Rb2TaSBr5 (I4mm) was studied in r2SCAN+rVV10 shifted to the HSE06 gap, where its calculated E_onset − Eg equals 0.53 eV, its direct absorption edge (α = 10 μm⁻¹) equals 3.69 eV, its direct contribution to the absorption coefficient at 589 nm equals 0.00 per μm and its maximum theoretical PV efficiency for a 0.5-micrometer-thick absorber (direct absorption only) equals 3.0 %. Within r2SCAN+rVV10, tetragonal Br4Cl2Fr2Nb (I4/mmm, #139) is found to have a principal EFG component Vzz at the Fr site of -6.17 ×10²¹ V/m², a η of the EFG at Fr of 0.00, a principal EFG component Vzz at the Nb site of 8.58 ×10²¹ V/m², a η of the EFG at Nb of 0.00, a magnitude of the Nb quadrupole coupling constant of 66.4 MHz and a highest zero-field quadrupole resonance frequency of the Nb nuclei of 11.1 MHz. Within r2SCAN meta-GGA, orthorhombic H3K2Rb (Immm, #71) is found to have a K–H nearest-neighbor distance of 2.80 Å and a Rb–H nearest-neighbor distance of 2.90 Å. Within r2SCAN meta-GGA, MoFeP (Pnma) is found to have an elastic stiffness constant C44 of 168 GPa, an elastic stiffness constant C55 of 162 GPa and an elastic stiffness constant C66 of 171 GPa. In4Al2NAs5 (P3m1) (-1% biaxial strain in the (0001) plane) was studied in N12, where its V/N equals 23.4 Å3/atom. tetragonal AsCuNi (P4/nmm, #129) was studied in r2SCAN meta-GGA, where its bulk elastic modulus equals 137 GPa. Within r2SCAN+rVV10, the (114) surface of In4PbBi3 (I4/mcm) is found to have a vacuum work function of 4.17 eV. monoclinic Ni2Rh3 (C2/m, #12) was studied in r2SCAN + SOC, where its μ_orb of Ni (spins ∥ b) equals 0.057 μ_B. delta′-NTi2 (101) (film thickness 14.9 Å) was studied in PET-MAD-S 1.6 (machine-learned potential), where its surface energy σ equals 2.57 J m-2. orthorhombic Ba2Cu3O7Sr (Pmmm, #47) (double counting: following, bands: pbesol, kelvin: 600) was studied in PBEsol+DMFT at 600 K, where its magnetic-ion contribution to the states at the poorer edge of the DMFT gap (0 if there is no gap or a wide band sets it) equals 0.00 %. Within r2SCAN meta-GGA, tetragonal Al4Au3PtSr2 (P-4m2, #115) is found to have a D(EF) with spin-orbit interaction of 0.46 per eV per atom. Within r2SCAN+rVV10, the hafnium oxide (110) (polar orthorhombic hafnia type)–iridium(001) interface (remark: this method failed a lab check: a work of adhesion's change between two substrates) is found to have an ideal work of separation (W_sep) of 2.20 J m-2, a Wad (capped at 2γ_metal) of 2.20 J m-2 and a wetting angle θ of 112 deg. Cu3AsSe4 (P-43m) was studied in DFT (PBEsol), where its frequency of the lowest Γ-point optical mode (negative values denote imaginary frequencies) equals 59.98 cm^-1. monoclinic CaCs2FeI6 (C2/m, #12) was studied in r2SCAN+U+rVV10, where its energy above the convex hull equals 11 meV/atom, its crystal density equals 4.51 g/cm^3 and its formation energy with SOC equals -1.404 eV per atom. monoclinic Al2SiTe (C2/m, #12) was studied in r2SCAN+rVV10, where its shear elastic modulus equals 22 GPa and its E equals 54 GPa. Within r2SCAN+rVV10, triclinic C18H28F6O6Zn (P-1, #2) is found to have a conduction-band effective mass of 30.00 mₑ.